SOGGA11-X run on Cs1 K1 O4 Os1 [I4̄], on the lattice of CsRbOsO4 finished: computed bandgap energy = 4.4 eV
DFT-r2SCAN run on Ba2 Pt1 Sn3 [Pmm2] finished: elastic tensor component C44 = 18.2 GPa, elastic tensor component C55 = 20.6 GPa, elastic tensor component C66 = 22.2 GPa
DFT-r2SCAN run on Ag1 Ge1 Sr1 Zn2 [Imm2] finished: formation enthalpy = -0.3 eV/atom
DFT-r2SCAN run on Y3AlO6 [R-3] finished: one-dimensional r.m.s. amplitude of vibration of yttrium atoms at 0 K = 0.034 angstrom, one-dimensional r.m.s. amplitude of vibration of aluminum atoms at 0 K = 0.044 angstrom, one-dimensional r.m.s. amplitude of vibration of oxygen atoms at 0 K = 0.054 angstrom
r²SCAN+rVV10 run on amorphous La83Hf17 oxide (remark: a learned potential made the glass) finished: specific heat capacity in the harmonic approximation at 100 K = 0.163 kJ/(kg K), specific heat capacity in the harmonic approximation at 150 K = 0.228 kJ/(kg K), specific heat capacity in the harmonic approximation at 200 K = 0.271 kJ/(kg K), specific heat capacity in the harmonic approximation at 250 K = 0.300 kJ/(kg K), specific heat capacity in the harmonic approximation at 300 K = 0.319 kJ/(kg K), specific heat capacity in the harmonic approximation at 400 K = 0.341 kJ/(kg K)
DFT-r2SCAN run on Ir5 La2 Si4 [Fmmm] finished: ε_1 at 633 nm = 1.8, imaginary part of the relative permittivity at 633 nm = 14
DFT-HSE06 run on Si, substitutional P dopant adjacent to the H interstitial finished: association energy (positive means attraction) for P_Si• + Hᵢ• -> (P_Si-Hᵢ)•• = -0.36 eV, association energy (positive means attraction) for P_Si• + Hᵢ′ -> (P_Si-Hᵢ)× = 0.95 eV
r²SCAN shifted to the HSE06 gap run on F1 K1 O3 Se1 [P3̄m1] finished: index of refraction at 589 nm for light polarized perpendicular to the c-axis = 1.51, refractive index n in the crystallographic c direction at λ = 589 nm = 1.43